Simulation summary

r²SCAN+rVV10 run on Y6AlSe3 (P21/m, no. 11) finished: cell volume = 528.2 Å³, number of atoms in the cell = 20
PBE+U run on GeSnO3 (Amm2) finished: cell volume = 143.0 Å³, number of formula units Z = 2, volume per atom = 14.30 Å³
MS2 run on Ag3Cd (Pm-3m, no. 221) finished: cell volume = 69.53 Å³, number of atoms in the cell = 4, volume per atom = 17.38 Å³
r2SCAN meta-GGA run on zinc-blende ZnS (F-43m) finished: cell volume = 156.3 Å³, number of formula units Z = 4
SCAN run on B6O (R-3m) finished: cell volume (hexagonal axes) = 305.5 Å³, number of formula units Z = 6
r²SCAN+rVV10 run on Mg5Cd3Hf4O16 (C2) finished: cell volume = 1391 Å³, number of formula units Z = 4
LAK run on ScTiCu4ZnAl (P4/mmm, no. 123) finished: cell volume (Z = 1) = 115.9 Å³
r2SCAN meta-GGA run on Pd3Zn (Fm-3m, no. 225) finished: cell volume = 235.2 Å³, number of atoms in the cell = 16, volume per atom = 14.70 Å³
r2SCAN meta-GGA run on Y2ZrInC (P4/mmm, no. 123) finished: cell volume = 110.1 Å³, number of atoms in the cell = 5
MACE-MPA-0 (machine-learned potential) run on AgLaYAl (F-43m, no. 216) finished: cell volume = 417.7 Å³, number of atoms in the cell = 16, volume per atom = 26.11 Å³
MACE-MPA-0 (machine-learned potential) run on Y3LuS3O4 (Amm2, no. 38) finished: cell volume = 377.0 Å³, number of atoms in the cell = 22, volume per atom = 17.13 Å³
DFT (PBEsol) run on LaBi2FeO6 (R3, no. 146) finished: cell volume (hexagonal axes, Z = 3) = 440.7 Å³